Computed values

rhombohedral Ga4PAs2Sb (R3m, #160) / PBEsol / computed band gap 0.00 eV
rhombohedral CdIBr (R3m, #160) / r2SCAN+D4 / magnetization M 0.00 μ_B/atom